formula & symmetry & theory & result \\
\hline
InN$_{3}$Sc$_{2}$ & Immm, No. 71 & GGA-PBEsol & cell volume 140.0 Å³; number of atoms in the cell 12; volume per atom 11.67 Å³ \\
Sr2Ta2O7 & Cmcm & r²SCANh & volume of the unit cell (44 atoms) 612.9 Å³ \\
Mg4SnC2Sb & P-6m2 & BEEF-vdW & volume of the unit cell 148.7 Å³; number of atoms in the cell 8 \\
Co$_{3}$FeNi$_{3}$Pt & P4mm, No. 99 & EAM (force field) & volume of the unit cell (Z = 1) 90.65 Å³ \\
BBr$_{2}$CsMgO$_{3}$Zn & R3, No. 146 & LDA+U & cell volume (hexagonal axes, 27 atoms) 633.0 Å³ \\
CsAgSe & Cmcm & r²SCAN+rVV10 & conventional cell volume 462.1 Å³; number of formula units Z 4 \\
O$_{6}$Si$_{2}$Ti & I$\bar{4}$2d, No. 122 & r²SCAN & cell volume 639.4 Å³; number of atoms in the cell 36 \\
InTa$_{3}$ & P4/mmm, No. 123 & r²SCAN+SOC & cell volume V (4 atoms) 74.76 Å³ \\